DFT results

With DFT-r2SCAN, we obtain for cubic Ta$_7$Co (Pm-3, no. 200) a density of electronic states g(E) within roughly 0.2 eV on either side of the Fermi level of 0.920 states/eV per atom, a shear modulus (VRH average) of 80.89 GPa, a polycrystalline Young's modulus (Hill) of 215.0 GPa, a C$_{11}$ of 341.4 GPa, a C$_{12}$ of 144.0 GPa and a C$_{44}$ of 70.80 GPa. Calculations on orthorhombic Ti$_5$Ga (Cmmm, no. 65) with DFT-r2SCAN yield a density of electronic states g(E) within roughly 0.2 eV on either side of the Fermi level of 1.188 states/eV per atom, a shear modulus (VRH average) of 51.96 GPa, a polycrystalline Young's modulus (Hill) of 136.0 GPa, a Poisson's ratio (Hill) of 0.309, a longitudinal wave speed c$_L$ in a polycrystal of 6.029 km/s and a transverse elastic wave velocity in the polycrystal of 3.171 km/s. With LAK, we obtain for tetragonal Ca$_3$AgGa$_2$ (P4/mmm, no. 123) a density of electronic states g(E) within roughly 0.2 eV on either side of the Fermi level of 0.466 states/eV per atom. With DFT-r2SCAN, we obtain for tetragonal Y$_3$ZrRh$_4$ (P4/mmm, no. 123) ((001) in-plane biaxial strain of -1%) (remark: doubtful: the k-mesh, or the interpolation on it, may be too coarse) a density of electronic states g(E) within roughly 0.2 eV on either side of the Fermi level of 0.445 states/eV per atom.